DFT results

1. Li2MnF4 (Aea2, orthorhombic): r²SCAN+U unit-cell volume (Z = 4) 332.9 Å³
2. In3As2Sb (Immm, orthorhombic): r2SCAN unit-cell volume 296.9 Å³, number of atoms in the cell 12
3. Nb2CuSi2 (P4/mbm, tetragonal): r²SCAN+rVV10 unit-cell volume 146.3 Å³, number of formula units Z 2
4. PbHg2ZnTe4 (R3m, rhombohedral): WC unit-cell volume (hexagonal axes) 861.8 Å³, number of atoms in the cell 24
5. Sr2Zn (Pnma, orthorhombic): r2SCAN unit-cell volume (12 atoms) 448.6 Å³
6. B3 AlAs: optB88-vdW unit-cell volume 187.6 Å³, number of formula units Z 4, volume per atom 23.45 Å³
7. Ga2S2Te (Cc, monoclinic): PET-MAD-S 1.6 (machine-learned potential) unit-cell volume (Z = 4) 516.4 Å³
8. ZrTa2Mn3 (P4/mmm, tetragonal): r2SCAN unit-cell volume (6 atoms) 88.26 Å³
9. IrAl5 (Pmmm, orthorhombic): PET-OMAD-S (machine-learned potential) unit-cell volume 89.50 Å³, number of atoms in the cell 6, volume per atom 14.92 Å³
10. La4Sn3 (I-43d, cubic): PBEsol unit-cell volume (Z = 4) 903.5 Å³
11. AcBr2I (Cmcm, orthorhombic): HSE06 unit-cell volume 563.5 Å³, number of formula units Z 4, volume per atom 35.22 Å³
12. Ta2RuGe2 (P4/mbm, tetragonal): LDA unit-cell volume 155.6 Å³, number of formula units Z 2
13. Mn2GeSe4 (Pnma): r2SCAN unit-cell volume 657.2 Å³, number of formula units Z 4
14. RbBiS2 (R3m, rhombohedral): PBEsol unit-cell volume (hexagonal axes, 12 atoms) 337.4 Å³
15. FeGaIn (Pmmm): MACE-MPA-0 (machine-learned potential) unit-cell volume 52.61 Å³, number of atoms in the cell 3
16. In4N3P (Cc, monoclinic): r2SCAN unit-cell volume 569.1 Å³, number of formula units Z 4, volume per atom 17.78 Å³